When Fe7Ni (Cmmm) is calculated with GGA-PBEsol, the volume per atom is 11 Å³/atom.
When Ru2V (Immm, No. 71) (+0.8% equibiaxial strain in (100)) is calculated with MACE-MPA-0 (machine-learned potential), the volume per atom is 14 Å³/atom.
We ran GGA-PBEsol on BiCuTe3 (Cmc2_1, No. 36) and found that its volume per atom is 31 Å³/atom.
When TaWGeSi3 (P4mm) (-1.6% biaxial strain in the (100) plane) is calculated with r²SCAN, the volume per atom is 14 Å³/atom.